Computed values

* BaSrZr2O6 (P4/mmm, No. 123): DFT-PBE volume of the unit cell 148.7 Å³, number of atoms in the cell 10, volume per atom 14.87 Å³
* FrP3O8 (P-3, No. 147): DFT (r2SCAN) volume of the conventional unit cell 170.4 Å³, number of formula units Z 1
* Co3Si (Pmmn, No. 59): PET-OMat-S (machine-learned potential) unit-cell volume (Z = 2) 85.35 Å³, volume per atom 10.67 Å³
* niccolite (NiAs): DFT (r2SCAN) volume of the unit cell (4 atoms) 56.36 Å³, volume per atom 14.09 Å³